Simulation summary

Formula; Space group; Case; Functional; Remark; Result
Cu2HgSnS4; I-42m; -3% biaxial strain in the (001) plane, other dimensions held; PET-OMat-S (machine-learned potential); -; "energy relative to the unstrained structure 17.92 meV per atom; half-trace of the in-plane stress tensor (compression negative) -4.737 GPa"
pyrite-type ZnSe2; Pa-3; -; r2SCAN; -; "hull distance 135 meV per atom; E_coh 2.61 eV atom⁻¹; ρ_calc 5.91 g cm⁻³"
Ac2MgIn; Fm-3m; -; PBEsol; -; bulk modulus 40 GPa
S2Sb; C2/m; freestanding sheet, 4 layers thick; r2SCAN+D3(BJ); -; E_vac − E_VBM 4.93 eV
S3SeZr4; I4mm; -; LAK; doubtful: it includes the strain energy of another functional's geometry; ΔE_mix vs. P4/nmm ZrS and P4/nmm ZrSe 15.20 meV per atom
Er2CdS4; Fd-3m; -; r2SCAN+D3; -; ΔEf -1.97 eV atom⁻¹
C16H17IO3; P-1; -; r2SCAN+rVV10; -; "hull distance 228 meV per atom; E_coh 4.81 eV atom⁻¹; ρ_calc 1.78 g cm⁻³; energy of formation including the spin-orbit interaction -0.133 eV atom⁻¹"
KLi2S6Sb3; C2/m; -; r2SCAN; -; "hull distance 70 meV per atom; E_coh 3.19 eV atom⁻¹; ρ_calc 3.62 g cm⁻³; energy of formation including the spin-orbit interaction -0.738 eV atom⁻¹"
Sc4RhZn2Ga; R-3m; -; r2SCAN; -; "elastic shear modulus 48.2 GPa; E 124 GPa; Poisson's coefficient ν 0.29; ρ_calc 5.58 g cm⁻³; bulk modulus (K) 97.0 GPa; universal anisotropy factor AU 0.86"
Cd(0001) in contact with ZnO(11−20); -; -; r2SCAN+rVV10; -; vertical distance across the interface 2.20 angstrom
GaSbSe5Sr2; Cmc21; -; r2SCAN+rVV10 shifted to the HSE06 gap; -; "calculated excess of the optical onset over the energy gap 0.65 eV; direct absorption onset at α = 10 μm⁻¹ 2.68 eV; direct-transition absorption coefficient α(589 nm) 1.6 per μm; ideal solar cell efficiency η (thickness L = 0.5 μm, direct absorption) 14.9 %"
Au2GaLaTi; I-4m2; -; r2SCAN; -; c-axis resistivity–mean free path product 37.65 10⁻¹⁶ Ω m²
Ba2Bi2Se5; Ima2; -; r2SCAN+rVV10; -; "hull distance 121 meV per atom; E_coh 3.78 eV atom⁻¹; ρ_calc 5.80 g cm⁻³; energy of formation including the spin-orbit interaction -1.168 eV atom⁻¹"
F6LiRh; R-3; (01-12)-oriented surface, F-terminated, with 2 F beneath, from the bulk band edges; HSE06; -; E_vac − E_VBM 10.21 eV
Al8Fe4U; I4/mmm; -; r2SCAN; without LO-TO splitting; highest optical phonon frequency at Γ 384 cm⁻¹
Al2Ca3P4; C2/c; Al(P), crystallographic site 8f, atomic coordinates (0.11, 0.33, 0.48); r2SCAN with HSE06 band edges; further charges may be stable; "(+4/+3) transition level above the valence band 0.18 eV; (+4/+3) transition level below the conduction band 1.74 eV; (+3/+1) transition level above the valence band 0.46 eV; (+3/+1) transition level below the conduction band 1.47 eV; (+1/0) donor level above the valence band 0.58 eV; (+1/0) donor level below the conduction band 1.35 eV"
Bi(SeO3)Cl; P212121; at 300 K; r2SCAN; -; "median mean free path of heat-carrying phonons 17 nm; thermal-conductivity-weighted median phonon group velocity 1.5 km s⁻¹; median relaxation time τ of the heat carriers 10 ps"
Pd4Sc3; R-3; -; r2SCAN; -; "width of the photon-energy range with hyperbolic dispersion 0.00 eV; average interband ε₂ between 800 and 2500 nm 44"
Mn3Al2Si3O12; Ia-3d; -; HSE06; -; calculated lowest direct bandgap 5.44 eV
BiO8V2Y; I-4m2; -; r2SCAN; -; "largest component of the Pockels tensor 4.83 pm/V; maximum electro-optic figure of merit n³r 42.9 pm/V; max. EO figure of merit n³r/εr (εr parallel to the field) 1.46 pm/V"
Al2Ru3Zr; P4/mmm; -; r2SCAN; -; electronic density of states at the Fermi level N(EF) 0.61 per eV per atom
F5HfRb; Cmce; Sc(Hf); HSE06; -; "(+1/0) donor level above the valence band 0.71 eV; (+1/0) donor level below the conduction band 8.40 eV; (0/−1) acceptor level above the valence band 1.61 eV; (0/−1) acceptor level below the conduction band 7.50 eV"
LiSbSe4Zn2; I-42m; -; PBEsol; -; conduction-band effective mass 0.74 m_0
PaPt3; P63/mmc; -; r2SCAN; -; ħω_max 19 meV
AsSe2Sn4Te; P2/m; -; r2SCAN+rVV10; -; bulk modulus 57 GPa
La2O4Zn; C2/m; (111)-oriented surface, Zn-terminated, with O beneath, from the bulk band edges; r2SCAN; -; E_vac − E_CBM 1.67 eV
AgCuCdSiS4; I-4; -; r2SCAN; -; "thermal pressure slope ∂Pth/∂T along a at 300 K 1.7 MPa/K; compressive thermal stress along b per unit temperature rise in a fixed cell at 300 K 1.7 MPa/K; ∂Pc/∂T at constant strain at 300 K 1.7 MPa/K"
Al2Co3Fe; P4/mmm; -; WC; -; total magnetic moment per atom 0.84 μB per atom
Ca2In; Pnma; (101) surface, ending in Ca over In and Ca; r2SCAN; -; mean tensile surface stress (τ11 + τ22)/2 0.1 N/m
CsF6FeSr; Imma; -; r2SCAN+U; -; "magnitude of the Sr quadrupole coupling constant 68.1 MHz; Sr NQR frequency ν_NQR (highest line) 10.7 MHz; Vzz(Fe) 6.75 ×10²¹ V/m²; ηQ(Fe) 0.03"
AlCl7Se; P1; -; r2SCAN+rVV10; -; calculated lowest direct bandgap 3.17 eV
CuPd2Zn; Fm-3m; -; r2SCAN; -; "real dielectric function ε1(633 nm) -9.1; Im(ε) at 633 nm 19"